* La3VO6 [Cmc21]: r2SCAN+U calculated Kane energy of the transition across the least direct gap 0.00 eV, calculated height of the onset of absorption above the band gap 0.26 eV, birefringence at 589 nm 0.069, refractive index at 589 nm 2.15
* TiTaO4 [I41md], gap: HSE06, wavelength: 589, thickness: 500: r2SCAN+U calculated Kane energy of the transition across the least direct gap 0.00 eV
* ScSbTe3 [R3m], gap: HSE06, wavelength: 589, thickness: 500: r2SCAN calculated Kane energy of the transition across the least direct gap 1.74 eV
* Ga2Te5 [C2/m]: r2SCAN calculated Kane energy of the transition across the least direct gap 0.12 eV
* VY3O6 [Cmc2_1], gap: HSE06, wavelength: 589, thickness: 500: r2SCAN+U calculated Kane energy of the transition across the least direct gap 0.00 eV